## Ca2MoO5 (calcium molybdenum oxide) (C2)
DFT-r2SCAN results
isochoric specific heat at 298 K: 0.597 J/(g K)

## calcite-type FeBO3
r2SCAN+U results
rms displacement at 298 K (Fe, c): 0.063 Å
rms displacement at 298 K (Fe, perpendicular to c): 0.060 Å
rms displacement at 298 K (B, c): 0.071 Å
rms displacement at 298 K (B, perpendicular to c): 0.060 Å
rms displacement at 298 K (O, c): 0.078 Å
rms displacement at 298 K (O, perpendicular to c): 0.063 Å

## intermetallic La12RuIr6 (R-3)
DFT-r2SCAN results
states at the Fermi level: 0.52 per eV per atom

## BaSe3 (barium selenide) (P4/mbm)
DFT-PBEsol results
lowest optical phonon at the zone centre (negative if imaginary): -81.94 cm⁻¹